formula & symmetry & system & theory & remark & result \\
\hline
non-crystalline GeO$_2$ & - & point defect Cl$_{O}$, average over sites & DFT-r2SCAN & the same calculation in HSE06 failed its lab check; a learned potential made the glass & (+/0) donor level above the valence band 3.01 eV; (0/−) acceptor level above the valence band 2.81 eV; (+/−) transition level above the valence band 2.91 eV \\
K$_2$Ca$_6$Si$_4$O$_{15}$ & P2/c, no. 13 & point defect K$_{Ca}$, 2e Wyckoff site, (x, y, z) = (0, 0.7, 0.25) & r2SCAN with HSE06 band edges & further charges may be stable & (0/−) acceptor level above the valence band 1.40 eV; (0/−) acceptor level below the conduction band 5.26 eV \\
Ca$_6$Bi$_2$AsP & P2$_1$/c, no. 14 & point defect V$_{Ca}$, 4e Wyckoff site, (x, y, z) = (0.36, 0.2, 0.05) & r2SCAN+rVV10 with HSE06 band edges & - & (3+/2+) triple donor level above the valence band 0.00 eV; (3+/2+) triple donor level below the conduction band 1.37 eV; (2+/−) transition level above the valence band 0.41 eV; (2+/−) transition level below the conduction band 0.96 eV; (−/2−) double acceptor level above the valence band 0.52 eV; (−/2−) double acceptor level below the conduction band 0.85 eV \\
SrSb$_2$F$_{12}$ & P$\bar{1}$, no. 2 & point defect O$_{F}$, 2i site at (0.44, 0.79, 0.09) & DFT-HSE06 & - & (0/−) acceptor level above the valence band 4.17 eV; (0/−) acceptor level below the conduction band 3.07 eV \\
rutile TiO$_2$ & P4$_2$/mnm, no. 136 & point defect Ag$_{Ti}$ & DFT-HSE06 & - & (+/0) donor level above the valence band 0.62 eV; (+/0) donor level below the conduction band 2.78 eV; (0/−) acceptor level above the valence band 0.80 eV; (0/−) acceptor level below the conduction band 2.61 eV; (−/2−) double acceptor level above the valence band 1.24 eV; (−/2−) double acceptor level below the conduction band 2.16 eV \\
ThNI & P4/nmm, no. 129 & point defect H$_{i}$ & DFT-HSE06 & - & (+/−) transition level above the valence band 2.49 eV; (+/−) transition level below the conduction band 1.23 eV \\
Li2In2SiSe6 & Cc & Se vacancy, site 4a at 0.2 0.26 0.06 & DD-RSH-CAM & further charges may be stable & (2+/0) transition level above the valence band 1.25 eV; (2+/0) transition level below the conduction band 1.74 eV \\
4H-ZnS & - & point defect F$_{S}$, 2b site (1/3, 2/3, 0.44) & DD-RSH-CAM & - & (+/−) transition level above the valence band 3.16 eV; (+/−) transition level below the conduction band 0.97 eV \\
non-crystalline Al$_2$O$_3$ & - & point defect K$_{i}$, average over sites & DFT-r2SCAN & the same calculation in HSE06 failed its lab check; a learned potential made the glass & (+/0) donor level above the valence band 4.36 eV \\
ordered Ga$_{0.8}$Al$_{0.2}$Sb & R3m, no. 160 & point defect H$_{i}$ & r2SCAN+rVV10 with HSE06 band edges & - & (+/−) transition level above the valence band 0.28 eV; (+/−) transition level below the conduction band 0.69 eV \\
ZnIn$_2$SnP$_4$ & I$\bar{4}$2m, no. 121 & point defect Al$_{Zn}$ & r2SCAN with HSE06 band edges & - & (+/0) donor level above the valence band 1.45 eV; (+/0) donor level below the conduction band 0.01 eV \\
CdIn$_4$As$_4$S & R3m, no. 160 & point defect Cd$_{In}$, position 3a, x/a = 0, y/b = 0, z/c = 0.4 & r2SCAN+rVV10 with HSE06 band edges & - & (0/−) acceptor level above the valence band 0.04 eV; (0/−) acceptor level below the conduction band 0.44 eV \\
wurtzite-stannite Cu$_2$HgGeS$_4$ & - & point defect Cr$_{Cu}$ & r2SCAN with HSE06 band edges & - & (+/0) donor level above the valence band 0.94 eV; (+/0) donor level below the conduction band 0.25 eV \\
CaInF$_5$ & C2/c, no. 15 & point defect V$_{F}$, Wyckoff position 8f (0.24, 0.03, 0.63) & DFT-HSE06 & further charges may be stable & (+/0) donor level above the valence band 5.73 eV; (+/0) donor level below the conduction band 1.64 eV; (0/−) acceptor level above the valence band 5.83 eV; (0/−) acceptor level below the conduction band 1.54 eV \\
BiSb$_3$Te$_6$ & R$\bar{3}$m, no. 166 & point defect Sb$_{i}$ & r2SCAN+rVV10 with HSE06 band edges & further charges may be stable & (3+/+) transition level above the valence band 0.45 eV; (3+/+) transition level below the conduction band 0.08 eV \\
Be$_2$Ge$_2$As$_3$P & C2, no. 5 & point defect V$_{As}$, position 2a, x/a = 0, y/b = 0.77, z/c = 0 & DD-RSH-CAM & - & (+/0) donor level above the valence band 0.55 eV; (+/0) donor level below the conduction band 0.79 eV; (0/−) acceptor level above the valence band 0.87 eV; (0/−) acceptor level below the conduction band 0.47 eV \\
SrY$_2$Si$_3$O$_{10}$ & P$\bar{1}$, no. 2 & point defect V$_{Sr}$ & DD-RSH-CAM & - & (2+/+) double donor level above the valence band 2.33 eV; (2+/+) double donor level below the conduction band 6.52 eV \\
CdGaPS & R3m, no. 160 & point defect V$_{P}$ & DFT-HSE06 & further charges may be stable & (3+/+) transition level above the valence band 0.68 eV; (3+/+) transition level below the conduction band 1.45 eV; (+/0) donor level above the valence band 1.36 eV; (+/0) donor level below the conduction band 0.77 eV; (0/−) acceptor level above the valence band 1.47 eV; (0/−) acceptor level below the conduction band 0.66 eV \\
amorphous HfO2 & - & O vacancy, mean over sites & DFT-HSE06 & this method failed its lab check; a learned potential made the glass & (−/2−) double acceptor level above the valence band 4.84 eV; (−/2−) double acceptor level below the conduction band 0.78 eV; (2+/0) transition level above the valence band 4.33 eV; (2+/0) transition level below the conduction band 1.29 eV; (0/2−) transition level above the valence band 4.90 eV; (0/2−) transition level below the conduction band 0.71 eV \\
BiSiSe$_3$ & R$\bar{3}$, no. 148 & point defect Br$_{Se}$ & r2SCAN+rVV10 with HSE06 band edges & - & (+/−) transition level above the valence band 0.83 eV; (+/−) transition level below the conduction band 0.47 eV \\
α-quartz SiO$_2$ & - & nearest-neighbor K$_{i}$–Mg$_{Si}$ pair & DFT-HSE06 & the host may rearrange around Mg_Si–K_i(+1); Mg_Si–K_i(+1) may not be converged & (+/0) donor level above the valence band 2.22 eV; (+/0) donor level below the conduction band 5.56 eV \\
ottemannite Sn$_2$S$_3$ & Pnma, no. 62 & point defect F$_{S}$, crystallographic site 4c, frac. coords. [0.28, 0.25, 0.71] & r2SCAN+rVV10 with HSE06 band edges & - & (+/−) transition level above the valence band 0.84 eV; (+/−) transition level below the conduction band 0.41 eV \\
BaNbSbO$_6$ & P$\bar{3}$1c, no. 163 & point defect O$_{i}$ & r2SCAN with HSE06 band edges & - & (+/0) donor level above the valence band 0.99 eV; (+/0) donor level below the conduction band 3.22 eV; (0/2−) transition level above the valence band 3.10 eV; (0/2−) transition level below the conduction band 1.11 eV \\
NdBi$_2$O$_4$Br & P4/mmm, no. 123 & point defect Br$_{O}$ & DFT-HSE06 & further charges may be stable; 4f levels left out & (+/0) donor level above the valence band 2.14 eV; (+/0) donor level below the conduction band 0.00 eV \\